{"compound": "Ca1 In4 Ru2 Y1", "space_group": "Amm2, no. 38", "method": "r2SCAN", "conventional cell volume (Z = 2) [Å³]": 351.0, "volume per atom [Å³]": 21.94}
{"compound": "Al1 Cu1 Ni1 Zr1", "space_group": "F-43m, no. 216", "method": "PBEsol", "conventional cell volume [Å³]": 228.0, "number of atoms in the cell": 16}
{"compound": "Lu1 Si1", "space_group": "Cmcm, no. 63", "method": "r2SCAN+D4", "conventional cell volume (Z = 4) [Å³]": 157.4, "volume per atom [Å³]": 19.67}
{"compound": "Ba1 Np1 O6 Pr1", "space_group": "P-31c, no. 163", "method": "r2SCAN", "conventional cell volume (18 atoms) [Å³]": 330.5}
{"compound": "O4 Pt1 Si1", "space_group": "I4_1md, no. 109", "method": "SG4", "conventional cell volume (24 atoms) [Å³]": 224.4, "volume per atom [Å³]": 9.350}
{"compound": "Ag1 Cl2 F2 Rb2", "space_group": "I4/mmm, no. 139", "method": "r2SCAN", "conventional cell volume [Å³]": 327.2, "number of formula units Z": 2, "volume per atom [Å³]": 23.37}
{"compound": "CrTiSiC3", "space_group": "P3m1", "method": "vdW-DF2", "conventional cell volume (6 atoms) [Å³]": 72.97, "volume per atom [Å³]": 12.16}
{"compound": "Ag4Cd2SiGeSe4Te4", "space_group": "C2", "method": "MACE-MPA-0 (machine-learned potential)", "conventional cell volume [Å³]": 962.2, "number of formula units Z": 2, "volume per atom [Å³]": 30.07}
{"compound": "KAsO2", "space_group": "Cc", "method": "r2SCAN", "conventional cell volume [Å³]": 285.4, "number of atoms in the cell": 16}
{"compound": "O3 Sc2", "space_group": "R3m, no. 160", "method": "PBEsol", "conventional cell volume (hexagonal axes) [Å³]": 181.0, "number of atoms in the cell": 15, "volume per atom [Å³]": 12.07}
{"compound": "Br2 Cl1 I3 Rb6", "space_group": "C2/m, no. 12", "method": "r2SCAN+rVV10", "conventional cell volume (24 atoms) [Å³]": 1038}
{"compound": "Ga2 Mg1 Sm2", "space_group": "P4/mbm, no. 127", "method": "PBE", "conventional cell volume (10 atoms) [Å³]": 247.7}
{"compound": "Ni9 Sb2 Sc1", "space_group": "P4/mmm, no. 123", "method": "r2SCAN", "conventional cell volume [Å³]": 149.9, "number of formula units Z": 1}
{"compound": "Fe4 Sn2 U1", "space_group": "P4_2/mnm, no. 136", "method": "PBEsol", "remark": "doubtful", "conventional cell volume (Z = 2) [Å³]": 223.9}
{"compound": "C3 Mo1 Si2", "space_group": "P3m1, no. 156", "method": "WC", "conventional cell volume (Z = 2) [Å³]": 135.2}
{"compound": "Cu1 Mn1 Na1 S2", "space_group": "P4/nmm, no. 129", "method": "r2SCAN", "conventional cell volume (Z = 2) [Å³]": 201.0}
{"compound": "S10 Ta3 V1", "space_group": "Amm2, no. 38", "method": "PET-MAD-S 1.6 (machine-learned potential)", "conventional cell volume [Å³]": 776.4, "number of formula units Z": 2, "volume per atom [Å³]": 27.73}
{"compound": "Ba2 I2 Ir1", "space_group": "P-3m1, no. 164", "method": "vdW-DF-cx", "conventional cell volume (Z = 1) [Å³]": 207.2, "volume per atom [Å³]": 41.43}
{"compound": "rock-salt AgCl", "space_group": "Fm-3m, no. 225", "method": "r2SCAN", "conventional cell volume (8 atoms) [Å³]": 171.1}
{"compound": "Si3 Y5", "space_group": "I4/mcm, no. 140", "method": "PBEsol", "conventional cell volume (Z = 4) [Å³]": 746.9}
{"compound": "Cs1 Na2 O4 Tc1", "space_group": "I-42m, no. 121", "method": "r2SCAN", "conventional cell volume (Z = 2) [Å³]": 282.2, "volume per atom [Å³]": 17.64}
{"compound": "Au1 S8 Sn3 Tl2", "space_group": "R3m, no. 160", "method": "r2SCAN+rVV10", "conventional cell volume (hexagonal axes) [Å³]": 1160, "number of formula units Z": 3}
{"compound": "As1 In2 Sb1", "space_group": "Pmn2_1, no. 31", "method": "PBE", "conventional cell volume [Å³]": 263.3, "number of formula units Z": 2, "volume per atom [Å³]": 32.91}
{"compound": "O5 Ta2", "space_group": "Pmmn, no. 59", "method": "SevenNet-l3i5 (machine-learned potential)", "conventional cell volume (Z = 2) [Å³]": 198.3}
{"compound": "Ir1 Ta1", "space_group": "P4/mmm, no. 123", "method": "LDA", "conventional cell volume (2 atoms) [Å³]": 30.60}
{"compound": "Ni1 Ru3 Y2", "space_group": "R-3m, no. 166", "method": "r2SCAN", "conventional cell volume (hexagonal axes) [Å³]": 305.8, "number of atoms in the cell": 18, "volume per atom [Å³]": 16.99}
{"compound": "YMg2Pt", "space_group": "Cmcm", "method": "revTPSS", "conventional cell volume (Z = 4) [Å³]": 345.4}
{"compound": "NaCl-type MgTe", "method": "r2SCAN", "conventional cell volume (Z = 4) [Å³]": 210.0}
{"compound": "Se3 Sr1", "space_group": "Pc, no. 7", "method": "r2SCANh+SOC", "conventional cell volume (8 atoms) [Å³]": 232.5}
{"compound": "Bi1 Cl6 Li2 Rb1", "space_group": "R-3, no. 148", "method": "AM05", "conventional cell volume (hexagonal axes, 30 atoms) [Å³]": 879.4}
{"compound": "Ca2 O1 Te1", "space_group": "R-3m, no. 166", "method": "PBE", "conventional cell volume (hexagonal axes) [Å³]": 268.0, "number of atoms in the cell": 12, "volume per atom [Å³]": 22.33}
{"compound": "Co1 Ni4 Si10", "space_group": "I4/mmm, no. 139", "method": "r2SCAN+rVV10", "conventional cell volume (Z = 2) [Å³]": 381.9}